{"formula": "HfZr4", "sg": "Immm", "case": "-2% biaxial strain in the (010) plane", "xc": "r2SCAN", "density of states within about 0.2 eV of the Fermi level [states/eV per atom]": 0.814, "energy relative to the unstrained cell [meV/atom]": 12.28, "mean in-plane stress, positive in tension [GPa]": -4.394}
{"formula": "Cs4U3PuS8", "sg": "R-3m", "xc": "r²SCAN+rVV10", "mean Bader basin volume (Cs) [Å³]": 36.0, "mean Bader basin volume (U) [Å³]": 21.7, "mean Bader basin volume (Pu) [Å³]": 21.5, "mean Bader basin volume (S) [Å³]": 31.3}